Simulation summary

We ran r2SCAN meta-GGA on TlF-I (space group P4/nmm) and found that its cell volume (Z = 2) is 86.28 Å³.
When tetragonal Cu<sub>3</sub>PTe<sub>4</sub> (space group I-42m) is calculated with r2SCAN+rVV10, the cell volume is 403.4 Å³, the number of formula units Z is 2 and the volume per atom is 25.21 Å³.
When Ta<sub>2</sub>PbKO<sub>6</sub> (space group Fm-3m) is calculated with MS2, the cell volume is 517.3 Å³, the number of atoms in the cell is 40 and the volume per atom is 12.93 Å³.
When cubic Cr<sub>3</sub>Mo (space group Fm-3m) is calculated with MACE-MPA-0 (machine-learned potential), the cell volume (16 atoms) is 207.3 Å³.